Computed values

DFT-LDA predicts that SnCs$_{2}$BrClI$_{2}$ (space group C2/m) has a unit cell volume (14 atoms) of 566.2 Å³.

MEAM (force field) predicts that CoFe$_{2}$ (space group Fmmm) has a volume of the unit cell of 138.1 Å³ and a number of formula units Z of 4.

r2SCAN meta-GGA gives Ag$_{4}$Zr$_{4}$Si$_{3}$Ge$_{5}$ (space group I4mm) a unit-cell volume of 565.9 Å³ and a number of formula units Z of 2.

SevenNet-0 (machine-learned potential) predicts that Cu8Sn3 (space group C2/m) has a cell volume of 326.3 Å³ and a number of atoms in the cell of 22.

DFT (PBEsol) predicts that FePd2Rh (space group I-4m2) has a volume of the unit cell of 109.4 Å³ and a number of atoms in the cell of 8.

rMS-RPBEl predicts that Co$_{2}$Ru$_{3}$Nb (space group P-6m2) has a unit cell volume (6 atoms) of 79.91 Å³.

rev-vdW-DF2 predicts that CuBiOS (space group P4/nmm) has a unit cell volume of 129.0 Å³ and a number of atoms in the cell of 8.

r2SCAN+SOC predicts that K2RbPS4 (space group I-42m) has a volume of the conventional unit cell of 500.8 Å³, a number of formula units Z of 2 and a volume per atom of 31.30 Å³.

MACE-MPA-0 (machine-learned potential) gives Pt$_{3}$SiGe (space group Cmcm) a cell volume of 318.2 Å³ and a number of atoms in the cell of 20.

GAM predicts that Ga$_{2}$In$_{2}$PSb$_{3}$ (space group R3m) has a unit cell volume (hexagonal axes) of 764.8 Å³, a number of atoms in the cell of 24 and a volume per atom of 31.87 Å³.

BEEF-vdW predicts that Nb$_{2}$Ta$_{6}$Ti (space group P-3m1) has a cell volume V (9 atoms) of 163.4 Å³.

r2SCAN meta-GGA gives ordered Mo$_{0.5}$W$_{1.5}$Sb$_{3}$ (space group Cm) a cell volume V (20 atoms) of 428.1 Å³ and a volume per atom of 21.40 Å³.